Tl2IrBr2F4 (C2/m) was studied in r2SCAN+rVV10, where its Curie temperature equals 1.9 K, its mean-field critical temperature equals 2.8 K, its Curie–Weiss temperature equals 2.8 K, its magnon band width equals 2.5 meV, its spin-wave exchange stiffness D equals 5.9 meV Å² and its exchange stiffness equals 0.01 pJ/m.

Within r2SCAN+U, MnInMoF6 (P-31c) is found to have a Curie temperature of 16 K, a mean-field critical temperature of 44 K, a Curie–Weiss temperature of 39 K and a magnon band width of 12 meV.

Within r²SCAN, Rb2AgPdF6 (Fm-3m) is found to have a Curie temperature of 361 K, a mean-field critical temperature of 440 K, a Curie–Weiss temperature of 440 K and a magnon band width of 287 meV.

Within r²SCAN, CoCrTeO6 (P-31c) is found to have a Curie temperature of 299 K, a mean-field critical temperature of 398 K and a magnon band width of 125 meV.

Within r²SCAN, Ti2CoPt (P4/mmm) is found to have a Curie temperature of 345 K, a mean-field critical temperature of 406 K and a Curie–Weiss temperature of 406 K.

Within r²SCAN, La6CuSn2 (P-62m) is found to have a Curie temperature of 101 K, a mean-field critical temperature of 131 K, a Curie–Weiss temperature of 131 K and a magnon band width of 194 meV.

Within r²SCAN, K2VS2F (P-3m1) is found to have a Curie temperature of 81 K, a mean-field critical temperature of 172 K, a Curie–Weiss temperature of 172 K and a magnon band width of 67 meV.

Li2MnOF3 (P41) was studied in r2SCAN+U, where its Curie temperature equals 24 K, its mean-field critical temperature equals 133 K, its Curie–Weiss temperature equals 133 K, its magnon band width equals 33 meV, its spin-wave exchange stiffness D equals 6.2 meV Å² and its exchange stiffness equals 0.14 pJ/m.

Within r²SCAN, V2RhIr3 (Cmmm) is found to have a Curie temperature of 124 K, a mean-field critical temperature of 167 K, a Curie–Weiss temperature of 167 K and a magnon band width of 367 meV.

neptunite (KNa2LiFe2Ti2Si8O24) was studied in r2SCAN+U, where its Curie temperature equals 0.67 K, its mean-field critical temperature equals 1.2 K, its Curie–Weiss temperature equals 1.1 K, its magnon band width equals 0.28 meV, its spin-wave exchange stiffness D equals 0.61 meV Å² and its exchange stiffness equals 0.00 pJ/m.

Within r2SCAN+U, FrCrV2O7 (P2/c) is found to have a Curie temperature of 13 K, a mean-field critical temperature of 26 K, a Curie–Weiss temperature of 26 K and a magnon band width of 7.3 meV.

Ag2VF6 (P2_1/c) was studied in r2SCAN+U, where its Curie temperature equals 1.4 K, its mean-field critical temperature equals 1.9 K, its Curie–Weiss temperature equals 1.9 K, its magnon band width equals 1.9 meV, its spin-wave exchange stiffness D equals 4.1 meV Å² and its exchange stiffness equals 0.01 pJ/m.

La2Mo2O7 (I41/a) was studied in r2SCAN+U, where its Curie temperature equals 181 K, its mean-field critical temperature equals 273 K, its Curie–Weiss temperature equals 273 K, its magnon band width equals 99 meV, its spin-wave exchange stiffness D equals 168 meV Å² and its exchange stiffness equals 1.8 pJ/m.